Simulation summary

Within r2SCAN, Mg2InPN4 in Pmn21 is found to have a depth of the self-trapped hole's level of 0.57 eV and a hole self-trapping energy of 0.11 eV.
monoclinic thallium hafnium fluoride TlHfF5 in P21/c, no. 14 was studied in r2SCAN, where its depth of the self-trapped hole's level equals 3.18 eV, its hole self-trapping energy equals 1.37 eV and its hole hopping barrier equals 0.52 eV.